First-principles data

barium metaniobate (No. 12) by r2SCAN+D3(BJ) -> conventional cell volume (Z = 2) 279.2 Å³